Calculated properties

Within r2SCAN meta-GGA, FeCo₉Ni₂ intermetallic (P3m1, trigonal) is found to have a unit cell volume of 128.4 Å³, a number of formula units Z of 1 and a volume per atom of 10.70 Å³.